Calculated properties

formula  space group  case  functional  remark  result
ZrO2  Pca21  interstitial Li  r²SCAN with HSE06 band edges  further charges may be stable  zero-phonon line for hole capture in charge state 0 4.79 eV; structural relaxation energy after a defect of charge 0 captures a hole 0.90 eV; mean energy of the phonons coupled to hole capture by a centre of charge 0 64 meV; S (Huang–Rhys, lower bound) for h⁺ capture at q = 0 14.1; classical barrier for nonradiative hole capture in charge state 0 4.20 eV; luminescence band maximum for radiative capture of a hole by the defect with charge 0 3.89 eV
reidite (zirconium(IV) silicate)  -  zirconium vacancy defect  r²SCAN with HSE06 band edges  -  ZPL position for electron capture by a center of charge -3 3.68 eV; E_rel (e⁻ capture at q = -3) 1.41 eV; average phonon energy for electron capture in charge state -3 73 meV; lower limit of the Huang-Rhys parameter for electron capture at q = -3 19.3; classical electron capture barrier ΔEb (initial charge -3) 0.91 eV; luminescence peak if a centre of charge -3 captures an electron radiatively 2.26 eV